Computed values

r²SCAN gives MgS2O7 [P-1] (at 300 K) a median heat-carrier speed of 2.8 km/s. r²SCAN and HSE06 gives triclinic Gd2Cu(SO4)2(TeO3)2 [P-1] an ε(0) of 9.4. r²SCAN+rVV10 with dielectric-dependent hybrid r²SCAN band edges predicts that cubic GaP(111)A with a cubic GaAs(111)B overlayer, lattice match 4 (remark: not checked against measurements) has a band offset VBM(GaAs) − VBM(GaP) of 0.59 eV. r²SCAN+U predicts that tetragonal RbBa2Mn2F11 [I4/mmm] has an electron band mass of 6.10 m_0. r²SCAN gives cubic Ti3AlO [Pm-3m] a Vzz(Ti) of -3.14 ×10²¹ V/m², an EFG asymmetry (Ti) of 0.00, an absolute value of the nuclear quadrupole coupling constant of titanium of 18.7 MHz, a highest nuclear quadrupole resonance frequency of titanium of 4.02 MHz, a Vzz(Al) of 0.00 ×10²¹ V/m² and a Vzz(O) of 0.00 ×10²¹ V/m². r²SCAN predicts that orthorhombic PtAuSn2 [Pmmn] has a 5p orbital population per Sn atom (occupied states) of 2.5 and an occupied Sn 5p band center relative to the Fermi level of -3.63 eV. r²SCAN predicts that hexagonal YCo4Si [P-6m2] has a reflectivity (450 nm) of 53 %, a reflectivity (550 nm) of 62 %, a reflectivity (633 nm) of 65 % and a reflectivity (650 nm) of 65 %. CCSD(T) embedded in RPA+ predicts that migration of the K interstitial in zinc blende BN (charge state +1) (remark: The program warned of close_contact; this method missed its lab check) has an E_mig for diffusion in three dimensions of 1.47 eV. r²SCAN gives La on Zr's site next to a vacancy of O in monoclinic ZrO2 [P21/c] a pair binding energy for La_Zr[0] + V_O[+2] ⇌ (La_Zr-V_O)[+2] (positive means attraction) of 0.48 eV, a pair binding energy for La_Zr[-1] + V_O[+2] ⇌ (La_Zr-V_O)[+1] (positive means attraction) of 1.16 eV, a pair binding energy for La_Zr[-1] + V_O[+1] ⇌ (La_Zr-V_O)[0] (positive means attraction) of 0.86 eV, a pair binding energy for La_Zr[-1] + V_O[0] ⇌ (La_Zr-V_O)[-1] (positive means attraction) of 0.37 eV and a pair binding energy for La_Zr[-1] + V_O[-1] ⇌ (La_Zr-V_O)[-2] (positive means attraction) of 0.22 eV. PET-OMAD-S (machine-learned potential) gives tetragonal TiNbAs [P4/nmm] a lowest q = 0 optical phonon frequency ν_opt (minus sign if imaginary) of 96.90 cm⁻¹. r²SCAN gives orthorhombic Rh5Sn [Cmmm] a plasma energy ħω_p of 4.42 eV, an rms electron group velocity at EF of 3.09 ×10⁵ m/s, a bulk resistivity × electron mean free path of 8.52 ×10⁻¹⁶ Ω m², a minimum plasma energy ħω_p of 3.37 eV, a maximum Drude plasma frequency of 4.94 eV and a ρλ product along the best axis of 6.98 ×10⁻¹⁶ Ω m². PET-OMat-S (machine-learned potential) predicts that a (11-20)-oriented surface of trigonal LiMnIrO6 [P312] (thickness t = 7.5 Å) has a surface energy σ of 0.60 J m⁻².